Compound, Space group, Theory, Result
BiInO2F2, No. 57, r²SCAN+rVV10, conventional cell volume (Z = 4) 325.0 Å³
dicesium tin hexaiodide double perovskite, -, PBE, cell volume V (36 atoms) 1748 Å³
Pb2ZnSSe2, Imm2, MACE-MPA-0 (machine-learned potential), unit cell volume (12 atoms) 341.7 Å³
TaOTe, No. 65, r2SCAN, conventional cell volume 222.3 Å³; number of atoms in the cell 12